DFT-PBEsol predicts that Mg<sub>8</sub>ZnCdO<sub>10</sub> (C2/m) has a cell volume V (40 atoms) of 392.1 Å³ and a volume per atom of 9.802 Å³. vdW-DF3-opt1 gives BaMg<sub>4</sub>Ga<sub>2</sub>Al (P4/mmm) a unit-cell volume of 196.0 Å³ and a number of atoms in the cell of 8. DFT (r2SCAN) predicts that YRhIn<sub>5</sub> (P4/mmm) has a volume of the conventional unit cell of 159.6 Å³ and a number of atoms in the cell of 7. PET-MAD-S 1.6+D3(BJ) (machine-learned potential) predicts that CsHg<sub>2</sub>TlTe<sub>2</sub>Se<sub>2</sub> (C2) has a cell volume V of 602.3 Å³ and a number of formula units Z of 2. rev-vdW-DF2 predicts that MgNa2SnTe4 (I-4) has a unit-cell volume of 588.0 Å³ and a number of atoms in the cell of 16. DFT (r2SCAN) gives alpha-TeO2 (P41212) a conventional cell volume (Z = 4) of 180.8 Å³. DFT (r2SCAN) gives Ti<sub>2</sub>TaN<sub>2</sub> (P4/nmm) a unit cell volume of 113.9 Å³ and a number of atoms in the cell of 10. DFT-PBEsol predicts that Cu5Al3 (Cmmm) has a conventional cell volume of 198.8 Å³ and a number of formula units Z of 2. r²SCAN+U predicts that La<sub>3</sub>VO<sub>6</sub> (Cmc2<sub>1</sub>) has a cell volume V (40 atoms) of 640.4 Å³ and a volume per atom of 16.01 Å³. hybrid DFT (HSE06) predicts that AcWN<sub>3</sub> (P4<sub>1</sub>) has a unit cell volume of 268.4 Å³ and a number of formula units Z of 4. DFT-PBE gives Ni<sub>2</sub>AgCu (Fm-3m) a volume of the unit cell (16 atoms) of 207.2 Å³ and a volume per atom of 12.95 Å³. DFT (r2SCAN) gives GeO (P21/c) a unit cell volume of 132.3 Å³ and a number of atoms in the cell of 8. MACE-MPA-0 (machine-learned potential) predicts that NaIn<sub>3</sub> (Pm-3m) has a volume of the unit cell (4 atoms) of 104.9 Å³ and a volume per atom of 26.22 Å³. r²SCAN+rVV10 predicts that Zr<sub>2</sub>MoRh (Fm-3m) has a cell volume of 283.0 Å³, a number of atoms in the cell of 16 and a volume per atom of 17.69 Å³. AM05 predicts that CoAg<sub>2</sub>Cu<sub>3</sub>Sn<sub>6</sub> (P3m1) has a cell volume V of 229.8 Å³, a number of atoms in the cell of 12 and a volume per atom of 19.15 Å³. SevenNet-l3i5 (machine-learned potential) predicts that TiPt<sub>2</sub>Ni (P4/mmm) has a unit cell volume (4 atoms) of 57.13 Å³. SevenNet-l3i5 (machine-learned potential) predicts that AgCu<sub>2</sub>Sn (R3m) has a unit cell volume (hexagonal axes) of 391.7 Å³ and a number of formula units Z of 6. vdW-DF3-opt2 predicts that SnGe<sub>3</sub>Te<sub>4</sub> (P3m1) has a cell volume (8 atoms) of 252.2 Å³. DFT-PBE gives Gd2NCl2F (P-4m2) a volume of the unit cell (6 atoms) of 109.1 Å³. DFT-PBE predicts that In<sub>2</sub>GaSn<sub>3</sub> (I-4m2) has a unit-cell volume (Z = 2) of 323.1 Å³. hybrid DFT (HSE06) gives Ca<sub>3</sub>SnO (P6<sub>3</sub>/mmc) a volume of the unit cell of 922.4 Å³ and a number of atoms in the cell of 40. hybrid DFT (HSE06) gives CuSbS2 (Pnma) a unit cell volume (16 atoms) of 374.6 Å³. MACE-MPA-0 (machine-learned potential) predicts that Li4Cl3I (R-3m) has a cell volume V (hexagonal axes) of 473.9 Å³ and a number of formula units Z of 3. DFT (r2SCAN) gives Zr<sub>2</sub>MoN (Immm) a cell volume V of 133.9 Å³ and a number of formula units Z of 2. mBEEF gives CsKSe (F-43m) a cell volume V of 544.3 Å³, a number of formula units Z of 4 and a volume per atom of 45.36 Å³. DFT-PBEsol predicts that K<sub>2</sub>Pt<sub>3</sub>Te<sub>4</sub> (Fmmm) has a unit cell volume (36 atoms) of 1056 Å³. DFT (LDA) predicts that CsCl-type ScAl has a unit cell volume (Z = 1) of 36.07 Å³. DFT (r2SCAN) predicts that delta-magnesium borohydride has a unit cell volume of 188.1 Å³ and a number of atoms in the cell of 22. DFT (LDA) predicts that Sc<sub>3</sub>InN<sub>4</sub> (Pmmm) has a volume of the unit cell of 89.70 Å³ and a number of formula units Z of 1. optB88-vdW gives WPtSe4 (P2/m) a conventional cell volume (Z = 1) of 137.1 Å³. SevenNet-l3i5 (machine-learned potential) gives Y3ZrO (Pm-3m) a unit cell volume of 111.0 Å³ and a number of atoms in the cell of 5. hybrid DFT (HSE06) gives SrZnO2 (R-3m) a cell volume (hexagonal axes) of 228.5 Å³ and a number of atoms in the cell of 12.